Calculated properties

Within r²SCAN+rVV10, WLuSe<sub>2</sub>Br<sub>3</sub> (C2) is found to have a conventional cell volume of 1544 Å³ and a number of formula units Z of 8.

Within PBEsol+D3, cubic indium nitride is found to have a conventional cell volume (8 atoms) of 125.7 Å³.

Within MACE-MPA-0 (machine-learned potential), Ni<sub>2</sub>PtFe<sub>3</sub> (Cmmm) is found to have a conventional cell volume of 148.1 Å³ and a number of atoms in the cell of 12.

Within DFT (r2SCAN), AuAgBr<sub>2</sub> (C2) is found to have a conventional cell volume of 233.5 Å³, a number of formula units Z of 2 and a volume per atom of 29.19 Å³.

GeMo<sub>2</sub>O<sub>6</sub> (Pbcn) was studied in DFT (r2SCAN), where its conventional cell volume (Z = 4) equals 370.4 Å³.

Within r²SCAN+rVV10, BaPd(SeO3)2 (C2/c) is found to have a conventional cell volume of 671.6 Å³ and a number of formula units Z of 4.

Within SevenNet-l3i5 (machine-learned potential), Ti<sub>2</sub>InS<sub>4</sub>I (P4/mmm) is found to have a conventional cell volume (Z = 1) of 215.9 Å³.

Within PET-OMat-S (machine-learned potential), PdRuSi<sub>4</sub> (R-3m) is found to have a conventional cell volume (hexagonal axes, Z = 3) of 281.8 Å³ and a volume per atom of 15.66 Å³.